First-principles data

When orthorhombic C1 S1 Sc4 [Imma] is calculated with r²SCAN, the colour parameter L* is 69, the CIELAB a* (+ red, − green) is 0.00, the CIE 1976 b* coordinate is 8 and the metric chroma C*$_{ab}$ is 8. When rhombohedral CmAuAl$_{4}$Ge$_{2}$ [R-3m] is calculated with r²SCAN, the colour parameter L* is 75, the CIELAB a* (+ red, − green) is -1, the CIE 1976 b* coordinate is 0.00 and the metric chroma C*$_{ab}$ is 1. We ran r²SCAN on RhPt2Ge4 [R-3m] and found that its colour parameter L* is 75, its CIELAB a* (+ red, − green) is 3, its CIE 1976 b* coordinate is -3 and its metric chroma C*$_{ab}$ is 4. When orthorhombic YNiZn$_{4}$ intermetallic [Pmma] is calculated with r²SCAN, the colour parameter L* is 78, the CIELAB a* (+ red, − green) is 1, the CIE 1976 b* coordinate is -2 and the metric chroma C*$_{ab}$ is 3. We ran r²SCAN on tetragonal Mn$_{3}$FeCo$_{4}$ intermetallic [P4/mmm] and found that its colour parameter L* is 77, its CIE 1976 b* coordinate is -2 and its metric chroma C*$_{ab}$ is 2. We ran r²SCAN on orthorhombic Ta$_{3}$GaC (tantalum gallium carbide) [Cmcm] and found that its colour parameter L* is 77, its CIELAB a* (+ red, − green) is 1, its CIE 1976 b* coordinate is 5 and its metric chroma C*$_{ab}$ is 5. We ran r²SCAN on tetragonal Ni$_{5}$Zn$_{2}$As (nickel zinc arsenide) [I4/mmm] and found that its colour parameter L* is 81, its CIELAB a* (+ red, − green) is 1, its CIE 1976 b* coordinate is 12 and its metric chroma C*$_{ab}$ is 12. When rhombohedral Sr$_{3}$Pd$_{8}$Zn intermetallic [R3m] is calculated with r²SCAN, the colour parameter L* is 78, the CIELAB a* (+ red, − green) is 3, the CIE 1976 b* coordinate is 3 and the metric chroma C*$_{ab}$ is 5.